[vdW-DF] In₂O (Pn-3m): unit cell volume (6 atoms) = 159.3 Å³
[r²SCAN] Cs₂PbSe₆Sn (P1): unit cell volume = 367.7 Å³, number of formula units Z = 1
[OFR2] SeTeY₂ (P4mm): unit cell volume = 103.7 Å³, number of atoms in the cell = 4
[MS-PBEl] ZrTiO4 (C2): unit cell volume = 157.6 Å³, number of atoms in the cell = 12
[r2SCAN+rVV10] LiMnGaAs2 (Pmmn): unit cell volume = 201.2 Å³, number of formula units Z = 2
[r2SCAN+rVV10] O₅Sr₃Zr (P4/mbm): unit cell volume = 284.8 Å³, number of atoms in the cell = 18
[r2SCAN+rVV10] BeO₆Si₂Zn (R-3): unit cell volume (hexagonal axes) = 2363 Å³, number of formula units Z = 18, volume per atom = 13.13 Å³
[r²SCAN] Hf₂InV (P4/mmm): unit cell volume (Z = 1) = 79.88 Å³
[PBEsol] Cl₆InKLi₂ (R-3): unit cell volume (hexagonal axes, Z = 3) = 781.0 Å³
[PBEsol] Cd₃Mg₂S₃Te₂ (R3m): unit cell volume (hexagonal axes) = 827.6 Å³, number of formula units Z = 3
[PET-OMat-S (machine-learned potential)] CrGeMnV (F-43m): unit cell volume = 200.2 Å³, number of formula units Z = 4
[PET-MAD-S 1.6+D3(BJ) (machine-learned potential)] Sr2SnBr8 (C2/m): unit cell volume = 724.2 Å³, number of formula units Z = 2, volume per atom = 32.92 Å³
[GFN1-xTB (tight binding)] SiGe3 (R3m): unit cell volume (hexagonal axes) = 284.8 Å³, number of formula units Z = 3, volume per atom = 23.73 Å³
[r²SCAN] GeHfO₄ (I-4m2): unit cell volume = 146.5 Å³, number of formula units Z = 2, volume per atom = 12.21 Å³
[PBEsol] Ge₃Sn (P-4m2): unit cell volume = 102.7 Å³, number of formula units Z = 1, volume per atom = 25.69 Å³
[PBE+U] BaO₉Ta₂V₂ (Cmc2₁): unit cell volume = 791.3 Å³, number of formula units Z = 4, volume per atom = 14.13 Å³
[PBE] H₆Na₃O₇Ta (R3): unit cell volume (hexagonal axes) = 526.5 Å³, number of formula units Z = 3, volume per atom = 10.32 Å³
[r²SCAN] SrAuGaGe2 (I4mm): unit cell volume (10 atoms) = 215.4 Å³
[PBEsol] AuBr₇PbSn (P1): unit cell volume (10 atoms) = 310.2 Å³, volume per atom = 31.02 Å³
[r²SCAN] BIn₂O₁₂P₃ (P6₃/m): unit cell volume (Z = 2) = 455.4 Å³
[r²SCAN] K2SiF2Br2Cl2 (Fmmm): unit cell volume (Z = 4) = 883.1 Å³
[BLYP] AsS₃Sc (R3c): unit cell volume (hexagonal axes, 30 atoms) = 766.7 Å³
[PBE] CrNaO₂ (P6₃mc): unit cell volume = 83.76 Å³, number of formula units Z = 2
[r2SCAN+D3(BJ)-ATM] O₃SrZr (C2/m): unit cell volume = 304.5 Å³, number of atoms in the cell = 20
[r²SCAN] Pt4GeSi3 (Pm): unit cell volume = 123.5 Å³, number of atoms in the cell = 8
[r²SCAN] La2CdPdO6 (P21/c): unit cell volume = 271.0 Å³, number of formula units Z = 2, volume per atom = 13.55 Å³
[PET-OMat-S (machine-learned potential)] rhombohedral FeLaO₃: unit cell volume (hexagonal axes) = 375.2 Å³, number of atoms in the cell = 30
[r2SCAN+rVV10] BaSb₂Sr₂ (P-3m1): unit cell volume (5 atoms) = 210.2 Å³
[PBEsol] BaCaO₆Zr₂ (I-42m): unit cell volume (20 atoms) = 275.0 Å³
[r²SCAN] V6AlSb (Pm-3): unit cell volume (Z = 1) = 114.2 Å³, volume per atom = 14.27 Å³
[r2SCAN+rVV10] CdFe2Te4 (I-4): unit cell volume (Z = 2) = 431.9 Å³
[PBEsol] SrPd2Ge2 (I4/mmm): unit cell volume = 195.0 Å³, number of formula units Z = 2, volume per atom = 19.50 Å³